Computed values

The Y_Sb defect in orthorhombic Sb2Se3 in Pnma (4c (0.03, 0.25, 0.17)) was studied in r2SCAN+rVV10 with HSE06 band edges (remark: further charges may be stable), where its no-phonon line energy for electron trapping by the defect in charge state +2 equals 0.90 eV.
The Al_Mg defect in Mg2BrCl3 in R-3m (9e site (0.5, 0, 0)) was studied in r2SCAN+rVV10 with HSE06 band edges, where its ZPL position for hole capture by a center of charge 0 equals 4.89 eV, its lattice reorganization energy λ (h⁺ capture, initial q = 0) equals 1.37 eV, its average vibrational quantum for hole capture by a center of charge 0 equals 26 meV, its HR factor S, lower limit (h⁺ capture, charge state 0) equals 52.3, its classical energy barrier for hole capture by multiphonon emission at charge 0 equals 2.26 eV and its emission peak energy for radiative hole capture in charge state 0 equals 3.52 eV.